{"compound": "a-In₂O₃", "system": "gadolinium substituting for indium, site-averaged", "method": "HSE", "remark": "this method failed its lab check; a learned potential made the glass", "transition level above valence band (+1/0) [eV]": 0.68, "transition level below conduction band (+1/0) [eV]": 1.44}
{"compound": "zircon-type ZrSiO₄", "system": "fluorine-hydrogen pair (F_O–Hᵢ)", "method": "PBE0", "transition level above valence band (+2/0) [eV]": 4.35, "transition level above valence band (0/-1) [eV]": 6.40, "transition level above valence band (-1/-2) [eV]": 6.59}
{"compound": "Te₂O₃F₂", "space_group": "P1̄", "system": "interstitial hydrogen", "method": "HSE", "transition level above valence band (+1/-1) [eV]": 3.67, "transition level below conduction band (+1/-1) [eV]": 0.98}
{"compound": "chalcopyrite CdGeAs₂", "space_group": "I4̄2d", "system": "antimony substituting for germanium", "method": "r²SCAN+rVV10 with HSE06 band edges", "transition level above valence band (+1/0) [eV]": 0.52, "transition level below conduction band (+1/0) [eV]": 0.00}
{"compound": "Cu₂Ga₂SeS₃", "space_group": "C2", "system": "magnesium substituting for copper", "method": "HSE", "transition level above valence band (+1/0) [eV]": 1.91, "transition level below conduction band (+1/0) [eV]": 0.02}
{"compound": "CaAgSb", "space_group": "Pnma", "system": "lanthanum substituting for calcium", "method": "HSE", "remark": "further charges may be stable", "transition level above valence band (+1/0) [eV]": 0.40, "transition level below conduction band (+1/0) [eV]": 0.02}
{"compound": "BeSeO₃·H₂O", "space_group": "P2₁2₁2₁", "system": "nitrogen substituting for oxygen, 4a (0.09, 0.09, 0.08)", "method": "r²SCAN with HSE06 band edges", "transition level above valence band (+1/0) [eV]": 0.41, "transition level below conduction band (+1/0) [eV]": 6.17, "transition level above valence band (0/-1) [eV]": 2.30, "transition level below conduction band (0/-1) [eV]": 4.28}
{"compound": "SrHg₂O₂Cl₂", "space_group": "P2₁/c", "system": "fluorine substituting for oxygen, 4e site (0.33, 0.08, 1.0)", "method": "DD-RSH-CAM", "transition level above valence band (+1/-1) [eV]": 3.05, "transition level below conduction band (+1/-1) [eV]": 1.23}
{"compound": "beta-Si3N4", "space_group": "P63/m", "system": "C on Si's site next to Ti on Si's site", "method": "PBE0", "transition level above valence band (+1/0) [eV]": 1.15, "transition level above valence band (0/-1) [eV]": 3.72, "transition level above valence band (-1/-2) [eV]": 4.57, "transition level above valence band (-2/-3) [eV]": 5.29}
{"compound": "YSbSe3", "space_group": "P21/m", "system": "interstitial Sb", "method": "HSE", "remark": "further charges may be stable", "transition level above valence band (+3/0) [eV]": 0.68, "transition level below conduction band (+3/0) [eV]": 0.66, "transition level above valence band (0/-1) [eV]": 0.87, "transition level below conduction band (0/-1) [eV]": 0.46}
{"compound": "Al2TeSe2", "space_group": "I41md", "system": "interstitial H", "method": "HSE", "transition level above valence band (+1/-1) [eV]": 1.44, "transition level below conduction band (+1/-1) [eV]": 1.85}
{"compound": "InGaZnO₄", "space_group": "P2/m", "system": "tin-vacancy pair (Sn_In–Vac_Ga), long-range-ordered alloy", "method": "r²SCAN", "remark": "the host may rearrange around Sn_In–v_Ga(+1)", "transition level above valence band (+1/-1) [eV]": 0.21}
{"compound": "Sr₉Cu₂Zn₄O₁₄", "space_group": "C2/m", "system": "oxygen vacancy defect, Wyckoff 4i, at 0.08 0 0.59 in direct coordinates", "method": "HSE", "transition level above valence band (+2/+1) [eV]": 1.84, "transition level below conduction band (+2/+1) [eV]": 1.79, "transition level above valence band (+1/0) [eV]": 2.11, "transition level below conduction band (+1/0) [eV]": 1.52, "transition level above valence band (0/-1) [eV]": 3.50, "transition level below conduction band (0/-1) [eV]": 0.13}
{"compound": "K₃NbSe₄", "space_group": "Pnma", "system": "interstitial hydrogen", "method": "DD-RSH-CAM", "transition level above valence band (+1/0) [eV]": 2.14, "transition level below conduction band (+1/0) [eV]": 1.44, "transition level above valence band (0/-1) [eV]": 2.31, "transition level below conduction band (0/-1) [eV]": 1.27}
{"compound": "a-HfO₂", "system": "zirconium substituting for hafnium, site-averaged", "method": "HSE", "remark": "this method failed its lab check; a learned potential made the glass; the carrier often lies away from the defect", "transition level above valence band (+1/0) [eV]": 0.91, "transition level below conduction band (+1/0) [eV]": 4.71, "transition level above valence band (0/-1) [eV]": 4.99, "transition level below conduction band (0/-1) [eV]": 0.63}
{"compound": "In₂Se₂S", "space_group": "I4₁md", "system": "interstitial sulfur", "method": "r²SCAN+rVV10 with HSE06 band edges", "transition level above valence band (+2/0) [eV]": 0.08, "transition level below conduction band (+2/0) [eV]": 2.27, "transition level above valence band (0/-2) [eV]": 1.81, "transition level below conduction band (0/-2) [eV]": 0.54}
{"compound": "Mg₂ZnO₃", "space_group": "P3̄m1", "system": "lithium substituting for zinc", "method": "r²SCAN with HSE06 band edges", "remark": "further charges may be stable", "transition level above valence band (0/-1) [eV]": 0.83, "transition level below conduction band (0/-1) [eV]": 4.14}
{"compound": "Y₃IrO₆", "space_group": "R3̄", "system": "yttrium vacancy defect", "method": "r²SCAN with HSE06 band edges", "remark": "further charges may be stable", "transition level above valence band (-1/-2) [eV]": 1.31, "transition level below conduction band (-1/-2) [eV]": 2.54, "transition level above valence band (-2/-3) [eV]": 1.75, "transition level below conduction band (-2/-3) [eV]": 2.10}
{"compound": "Pb3GeO5", "space_group": "P21", "system": "Tl on Pb's site, site 2a at 0.01 0 0.02", "method": "HSE", "transition level above valence band (+1/0) [eV]": 0.57, "transition level below conduction band (+1/0) [eV]": 2.73, "transition level above valence band (0/-1) [eV]": 0.82, "transition level below conduction band (0/-1) [eV]": 2.48}
{"compound": "GeSeS", "space_group": "P2₁/c", "system": "sulfur antisite on the germanium site", "method": "r²SCAN+rVV10 with HSE06 band edges", "remark": "further charges may be stable", "transition level above valence band (+2/+1) [eV]": 0.75, "transition level below conduction band (+2/+1) [eV]": 1.86, "transition level above valence band (+1/0) [eV]": 0.76, "transition level below conduction band (+1/0) [eV]": 1.85}
{"compound": "Ba₂TiOF₆", "space_group": "Cc", "system": "sulfur substituting for fluorine, 4a (0.06, 0.41, 0.18)", "method": "HSE", "remark": "further charges may be stable", "transition level above valence band (+3/+2) [eV]": 2.26, "transition level below conduction band (+3/+2) [eV]": 3.60, "transition level above valence band (+2/+1) [eV]": 2.38, "transition level below conduction band (+2/+1) [eV]": 3.48, "transition level above valence band (+1/-1) [eV]": 3.66, "transition level below conduction band (+1/-1) [eV]": 2.20}
{"compound": "AcBi₃S₆", "space_group": "P2₁/m", "system": "europium substituting for bismuth, 2e site (0.81, 0.25, 0.52)", "method": "HSE", "transition level above valence band (0/-1) [eV]": 0.91, "transition level below conduction band (0/-1) [eV]": 1.13}
{"compound": "low quartz (SiO₂)", "system": "nitrogen-sulfur pair (N_O–S_O)", "method": "HSE", "remark": "the host may rearrange around N_O–S_O(+3); N_O–S_O(+3) may not be converged; the host may rearrange around N_O–S_O(+2)", "transition level above valence band (+3/+2) [eV]": 0.14, "transition level below conduction band (+3/+2) [eV]": 7.65}
{"compound": "AlN", "system": "ruthenium substituting for aluminum", "method": "HSE", "transition level above valence band (-1/-2) [eV]": 4.33, "transition level below conduction band (-1/-2) [eV]": 1.27}